Simulation summary

1. LiIrTeO6 (P-31c): HSE06 calculated band gap 0.78 eV
2. trigonal Tl$_2$SeO$_3$ (P$\bar{3}$, no. 147): DD-r²SCANH with spin-orbit coupling calculated band gap 3.64 eV
3. triclinic C$_{22}$H$_{32}$Se$_4$ (P$\bar{1}$, no. 2): HSE06+D3(BJ) calculated band gap 2.28 eV
4. tetragonal GaAlTe$_2$ (P4/nmm, no. 129), 4/4 SL: PBEsol calculated band gap 0.00 eV